GaSc₂Sb (Cmcm, #63) | r2SCAN | Sc 3d partial density of states at the Fermi level per eV per Sc atom 0.60 | Ga 4s partial density of states at the Fermi level per eV per Ga atom 0.006 | Ga 4p partial density of states at the Fermi level per eV per Ga atom 0.18 | Sb 5s partial density of states at the Fermi level per eV per Sb atom 0.001 | Sb 5p partial density of states at the Fermi level per eV per Sb atom 0.083